Simulation summary

rhombohedral CaSr<sub>8</sub>P<sub>6</sub> (space group R-3), hole-type charge carriers; HSE06 + spin-orbit coupling; Seebeck coefficient at 600 K (doping 1e+18 per cm³): 542 μV/K; Seebeck coefficient at 600 K (doping 1e+19 per cm³): 345 μV/K; Seebeck coefficient at 600 K (doping 1e+20 per cm³): 163 μV/K; Seebeck coefficient at 600 K (doping 1e+21 per cm³): 44 μV/K
trigonal BiAgBaCl<sub>6</sub> (space group P-31c); r2SCAN+rVV10; electrons per atom (filled shells, Ag 4d): 9.9; band centre from the valence band top (filled shells, Ag 4d): -1.62 eV; electrons per atom (filled shells, Ba 5p): 6.0; band centre from the valence band top (filled shells, Ba 5p): -11.68 eV; electrons per atom (filled shells, Bi 6s): 2.0; band centre from the valence band top (filled shells, Bi 6s): -9.49 eV
Al (110)/La<sub>4</sub>O<sub>4</sub>Se<sub>3</sub> (110) interface, fit 2; r2SCAN+rVV10; shortest distance across: 1.73 Å; interface dipole: 0.408 eV
orthorhombic BiLa<sub>3</sub>O<sub>7</sub> (space group Cmcm); r²SCAN; bulk modulus: 135 GPa
K2NiH6 (space group Fm-3m); r²SCAN; electron effective mass: 0.76 electron masses
ScSbTe3 (space group Pnma), Sc on Sb's site, in the growth that favours it most; r2SCAN+rVV10 with HSE06 band edges; formation energy with Fermi level in mid gap: 0.68 eV
orthorhombic GaPdAgO<sub>4</sub> (space group Imma); r²SCAN; bulk over shear modulus: 3.93; longitudinal sound speed: 5.60 km/s; transverse sound speed: 2.44 km/s; mean sound speed: 2.76 km/s; Debye temperature: 360 K; minimum lattice thermal conductivity: 1.1 W/(m K)
NbOCl3 (space group P-421m); r2SCAN+rVV10 (remark: without LO-TO splitting); highest zone-center phonon: 649 cm⁻¹
tetragonal SnPd<sub>7</sub>Te<sub>2</sub> (space group I4/mmm); r²SCAN; volume: 18.4 Å³ per atom
BaMnIrO6 (space group P312), at 600 K; r2SCAN+U; lattice thermal conductivity: 2.6 W/(m K); isotopically pure lattice thermal conductivity: 2.6 W/(m K); lattice thermal conductivity in 100 nm grains: 2.3 W/(m K); lattice thermal diffusivity: 1.0 mm²/s; isochoric heat capacity: 2.64 MJ/(m³ K); heat capacity weighted anharmonic linewidth percent of frequency: 2.4
rhombohedral AlNaS<sub>2</sub> (space group R-3m); HSE; theoretical smallest direct gap: 2.053 eV; hole mass (harmonic mean over directions): 0.736 m_e
Y5PTe5 (space group C2/m); r2SCAN+rVV10; nearest neighbours (Y–P): 2.80 Å; nearest neighbours (Y–Te): 2.99 Å
wurtzite-stannite SnHgAg<sub>2</sub>Se<sub>4</sub>, antisite silver on the mercury sublattice (AgHg), in the growth that favours it most; r2SCAN+rVV10 with HSE06 band edges; formation energy with Fermi level at valence band top (charge 0): 0.52 eV; formation energy with Fermi level at valence band top (charge -1): 0.58 eV
dolomite CaMg(CO3)2 (space group R-3); r2SCANh (remark: of the electrons alone, at long wavelengths); refractive index: 1.61; birefringence: 0.163; vs experiment: refractive index = 1.62 (dolomite, single average value for birefringent mineral powder), size of the birefringence = 0.179 (dolomite, at 589 nm)
orthorhombic Pd<sub>2</sub>Cr (space group Pnma); r²SCAN; formation energy: -0.16 eV per atom
amorphous 58.2TiO<sub>2</sub>-21.2La<sub>2</sub>O<sub>3</sub>-20.6HfO<sub>2</sub> (mol%); r²SCAN (remark: a learned potential made the glass); static dielectric constant: 25.483
Ba2La2CoTe2O12 (space group R-3), at 600 K; r2SCAN+U; lattice thermal conductivity (a): 1.6 W/(m K); lattice thermal conductivity (b): 1.6 W/(m K); lattice thermal conductivity (c): 1.3 W/(m K)
vacancy-ordered double perovskite Rb2TeBr6 (space group Fm-3m), electrons; HSE06 + spin-orbit coupling; highest power factor over relaxation time (300 K): 10 ×10¹⁰ W/(m K² s); highest power factor over relaxation time (600 K): 26 ×10¹⁰ W/(m K² s); highest power factor over relaxation time (900 K): 37 ×10¹⁰ W/(m K² s)
rhombohedral Al<sub>8</sub>AgCa<sub>3</sub> (space group R3m); r²SCAN; density: 3.00 g/cm³
Ca4AlTi3Si4O19F (space group P-1); HSE; theoretical band gap: 4.76 eV
rhombohedral Zn<sub>12</sub>Pd<sub>5</sub>Ba<sub>2</sub> (space group R-3m); r²SCAN; mean Bader basin volume (Ba): 25.8 Å³; mean Bader basin volume (Pd): 18.1 Å³; mean Bader basin volume (Zn): 16.4 Å³
orthorhombic PuAuBaTe<sub>3</sub> (space group Cmcm); r2SCAN+rVV10 shifted to the HSE06 gap; refractive index at 589 nm (along a): 2.85; refractive index at 589 nm (along b): 3.14; refractive index at 589 nm (along c): 3.15
tetragonal ordered Mg<sub>0.5</sub>Hg<sub>0.5</sub>Se (space group P-4m2), antisite selenium on the mercury sublattice (SeHg); r2SCAN+rVV10 with HSE06 band edges; zero phonon line (electron capture at charge +1): 0.98 eV; relaxation energy (electron capture at charge +1): 0.59 eV; mean phonon energy (electron capture at charge +1): 21 meV; lower bound on the Huang Rhys factor (electron capture at charge +1): 28.4; classical barrier to nonradiative capture (electron capture at charge +1): 0.06 eV
tetragonal Ga<sub>2</sub>ZnIrBa (space group P4/mmm); r²SCAN (remark: metallic, and in good metals electrons carry most of the heat); bulk over shear modulus: 1.93; longitudinal sound speed: 4.28 km/s; transverse sound speed: 2.37 km/s; mean sound speed: 2.64 km/s; Debye temperature: 277 K; minimum lattice thermal conductivity: 0.62 W/(m K)